- HoTe2Tl [R-3m], T/K = 300: r²SCAN+rVV10 size of cubic forces relative to harmonic forces in per cent for classical thermal motion 22, 100 × τ_4ph⁻¹/τ_total⁻¹ for heat-carrying modes 18, Wigner coherence term as a percentage of total κL 6
- FIrO2 [Cc], T/K = 300: r2SCAN meta-GGA size of cubic forces relative to harmonic forces in per cent for classical thermal motion 16, 100 × τ_4ph⁻¹/τ_total⁻¹ for heat-carrying modes 4, Wigner coherence term as a percentage of total κL 1
- La2ScAlS6 [P21/c], at 300 K: r2SCAN meta-GGA size of cubic forces relative to harmonic forces in per cent for classical thermal motion 18, 100 × τ_4ph⁻¹/τ_total⁻¹ for heat-carrying modes 6, Wigner coherence term as a percentage of total κL 16
- ordered Hf0.5Ti0.5O2 [P21212], T/K = 600: r2SCAN meta-GGA size of cubic forces relative to harmonic forces in per cent for classical thermal motion 20, 100 × τ_4ph⁻¹/τ_total⁻¹ for heat-carrying modes 14, Wigner coherence term as a percentage of total κL 31